DFT results

Sr3As11P3 [P21, #4] / r²SCAN+rVV10 / magnetic moment per formula unit 0.00 μB
PbK2O3 [Cmc21, #36] / r²SCANh / magnetic moment per formula unit 0.00 μB
W2Os3Ir3 [P21/m] / PBEsol / magnetic moment per formula unit 0.00 μB
TlLi2NaP2O7 [C2221, #20] / r²SCAN+rVV10 / magnetic moment per formula unit 0.00 μB
Ga2Zn2S5 [R3m, #160] / r²SCAN+rVV10 / magnetic moment per formula unit 0.00 μB
VMgCaI6 [P312, #149] / TM (remark: another spin order may be lower) / magnetic moment per formula unit 3.00 μB
Hf2Ir5Be2Al [P4/mbm] / r²SCAN / magnetic moment per formula unit 0.00 μB
UAsTe [P4/nmm] / r²SCAN (remark: the magnetic order is undecided) / magnetic moment per formula unit 2.5 μB
Cr2MgO7 [I41, #80] / PBE / magnetic moment per formula unit 0.00 μB
UPd2Sn3 [P6/mmm] / MS0 (remark: not the ground state) / magnetic moment per formula unit 2.89 μB
NiAs-type CrTe [P63/mmc] / r²SCAN / magnetic moment per formula unit 4.0 μB
TiInN2 [P-3m1, #164] / r²SCAN / magnetic moment per formula unit 0.00 μB
LuNaO2 [R-3m, #166] / r²SCAN / magnetic moment per formula unit 0.00 μB
SnSr4N4 [P-1, #2] / HSEsol / magnetic moment per formula unit 0.00 μB
V2Sn2BaO8 [R-3m, #166] / r²SCAN / magnetic moment per formula unit 0.00 μB
MnTi3C [P4/nmm, #129] / r²SCAN / magnetic moment per formula unit 0.00 μB
CrKF3 [C2/m, #12] / r²SCAN / magnetic moment per formula unit 0.00 μB
Ga2TaTe5 [P21/m] / r²SCAN+rVV10 / magnetic moment per formula unit 0.00 μB
NaYPd2As2 [P63/mmc] / r²SCAN / magnetic moment per formula unit 0.00 μB
Be2CaP2 [P-3m1, #164] / r²SCAN / magnetic moment per formula unit 0.00 μB
CaMnBi2 [I-4m2] / PBEsol / magnetic moment per formula unit 0.00 μB
cubic Laves phase Pt2La / vdW-DF-cx / magnetic moment per formula unit 0.00 μB
CaLiSi2 [Pnma, #62] / PBE / magnetic moment per formula unit 0.00 μB
Ag2Co2MnMg [P21/m, #11] / PBE (remark: another spin order may be lower) / magnetic moment per formula unit 5.36 μB